Computed values

DFT (r2SCAN) run on monoclinic Ba3Zn2In4 in C2/m, no. 12 finished: volume of the conventional unit cell = 563.8 Å³, number of atoms in the cell = 18, volume per atom = 31.32 Å³
DFT (r2SCAN) run on monoclinic Ca2Y3H13 in C2/m, no. 12 finished: cell volume (36 atoms) = 355.0 Å³